## YFe2Si2(101) slab [I4/mmm], Y-terminated, with Fe beneath and, on the other side, Fe-terminated, with Si beneath
r2SCAN results
mean surface energy γ: 1.97 J/m^2
mean direction-averaged surface stress (tensile positive): -0.2 N/m

## PtCu2Au [Pmmm]
r2SCAN results
occupation n_5d per Pt atom: 9.2
barycentre of the filled part of the Pt 5d band referenced to the Fermi energy: -2.90 eV
occupation n_3d per Cu atom: 9.8
barycentre of the filled part of the Cu 3d band referenced to the Fermi energy: -2.35 eV
occupation n_5d per Au atom: 9.7
barycentre of the filled part of the Au 5d band referenced to the Fermi energy: -4.69 eV

## ZnNiAlO4 [C2/c], T = 600 K
r²SCAN+U results
lattice thermal conductivity: 11 W/mK
lattice contribution to thermal conductivity in the isotopically pure limit: 11 W/mK
lattice thermal conductivity at a grain size of 100 nm: 7.3 W/mK
lattice contribution to the thermal diffusivity: 2.9 mm²/s
heat capacity at constant volume (Cv): 3.92 MJ/(m³ K)
heat-capacity-weighted anharmonic phonon linewidth as a percentage of frequency: 2.1

## LaRhPdGa2 [I-4m2]
r2SCAN results
reflectivity for light of wavelength 450 nm: 48 %
reflectivity for light of wavelength 550 nm: 50 %
reflectivity for light of wavelength 633 nm: 58 %
reflectivity for light of wavelength 650 nm: 59 %

## ZnTe (110)/Ag2O (110) heterostructure
r²SCAN+rVV10 with HSE06 band edges results
valence band lineup (ZnTe measured from Ag2O): 0.352 eV
conduction band lineup (ZnTe measured from Ag2O): 1.36 eV

## SrPbSe2(110) slab [P4/mmm], thickness t = 18.4 Å
PBEsol results
VBM depth below vacuum: 4.27 eV

## La(CN2)F [P2_1/m]
r2SCAN results
valence-band separation Ev1 − Ev2: 0.10 eV

## akimotoite (MgSiO3)
AK13 results
remark: doubtful
mh* (harmonic average over directions): 2.845 m0